Calculated properties

Ga3IrY (#221) by r2SCAN -> free-carrier plasma frequency 2.98 eV, root-mean-square Fermi velocity 3.69 ×10⁵ m/s, figure of merit ρ0λ 23.0 ×10⁻¹⁶ Ω m²
Li2Se3Si (#36) by HSE06 -> calculated E_gap 3.28 eV
Ag5Sn (R32), +3.6% biaxial strain in the (10-10) plane, other dimensions held by HSE12s -> E_strain 21.02 meV atom⁻¹, avg. in-plane stress (+ = tension) 4.716 GPa
CaIn2Sn6 (#12) by r2SCAN -> 5s-projected electron count per In site in the occupied bands 1.4, indium 5s band centre (filled states only, Fermi level at zero) -4.79 eV, 5p-projected electron count per In site in the occupied bands 1.8, indium 5p band centre (filled states only, Fermi level at zero) -3.55 eV, 5s-projected electron count per Sn site in the occupied bands 1.6, tin 5s band centre (filled states only, Fermi level at zero) -6.79 eV
CaO3Ru, (001) surface slab, around 8 Å in thickness by PBEsol (remark: doubtful) -> electron work function 4.26 eV
Ga4Ru5Sc (#123) by r2SCAN -> K0 202 GPa
Hf6NP2 (#12) by r2SCAN -> imaginary part of the interband dielectric function at 3 eV 14, imaginary part of the interband dielectric function at 5 eV 8.3
Bi3SbTe2(1 1 0) surface (#15) by r2SCAN -> ΔE_ads of undissociated H2O at the r²SCAN level -0.28 eV
Bi2La6PTe3 (#12) by r2SCAN+rVV10 -> mean Bader effective charge QB of La 1.55 e, mean Bader effective charge QB of Bi -1.60 e, mean Bader effective charge QB of P -1.95 e, mean Bader effective charge QB of Te -1.38 e
Au3In3Sr (#59) by r2SCAN -> Drude plasma energy 4.8 eV, rms Fermi velocity 0.79 ×10⁶ m/s, DOS at EF summed over both spin channels 0.33 per eV per atom, electron-phonon coupling parameter λep 0.44, transport electron-phonon coupling constant 0.43, energy below which phonons contribute 50% of the transport coupling constant λtr 6.5 meV
F6Rb2W (#164) by r2SCAN+U -> absolute local spin moment on W including SOC 0.91 Bohr magnetons, spin contribution to the total magnetic moment with SOC 1.93 μB per formula unit
Ba3Bi2N2Sr3 (#194) by r2SCAN+rVV10 -> CBM effective mass 0.52 m_0
Mg2O8Ti3 (#186), interstitial H atom (H_i) by DD-RSH-CAM (remark: further charges may be stable) -> trap level Et − Ev (1+/0) 4.72 eV
AgGe3Sr2 (#69) by r2SCAN -> mean Bader effective charge QB of Sr 1.40 e, mean Bader effective charge QB of Ag -0.56 e, mean Bader effective charge QB of Ge -0.75 e
Cl6HfLi2 (#148) by r2SCAN+D3(BJ) -> formation enthalpy -2.18 eV/atom
As2Be5Se3Zn (#20) by r2SCAN+rVV10 -> cell volume per atom 16.8 Å³/atom
Au3ScY2 (#123) by r2SCAN -> hyperbolic bandwidth 0.00 eV, average interband ε₂ between 800 and 2500 nm 28
KNaO2Zn (#15) by r2SCAN -> effective electron mass at 2° to the [10−1] direction 0.35 m_0, electron effective mass along b 0.38 m_0, effective electron mass at 15° to the [101] direction 0.41 m_0
C5H16CdCl2O9P2 (#2) by r2SCAN+rVV10 -> elastic stiffness constant C44 6.7 GPa, elastic stiffness constant C55 6.1 GPa, elastic stiffness constant C66 11.3 GPa, elastic stiffness constant C14 -0.4 GPa, elastic stiffness constant C15 -0.6 GPa, elastic stiffness constant C16 2.5 GPa
In2Ga2Sn (C2/m) by r2SCAN -> 4p-projected electron count per Ga site in the occupied bands 2.0, gallium 4p band centre (filled states only, Fermi level at zero) -3.83 eV, 5s-projected electron count per Sn site in the occupied bands 1.4, tin 5s band centre (filled states only, Fermi level at zero) -7.03 eV, 5p-projected electron count per Sn site in the occupied bands 2.5, tin 5p band centre (filled states only, Fermi level at zero) -2.97 eV
BaIrZn3 (#129) by r2SCAN -> ⟨V_Bader⟩(Ba) 27.8 Å3, ⟨V_Bader⟩(Ir) 26.7 Å3, ⟨V_Bader⟩(Zn) 20.3 Å3
KEuP3O9 (P-6c2) by r2SCAN -> net magnetization 0.37 T
Zr8C4O3 (R-3m) by LDA -> net magnetization 0.00 Bohr magnetons per atom
AgAsCs2Se4 (#2) by r2SCAN+rVV10 -> 4p-projected electron count per As site in the occupied bands 2.9, 4p-projected electron count per Se site in the occupied bands 4.7, band center ε_4p − E_VBM of occupied Se states -1.87 eV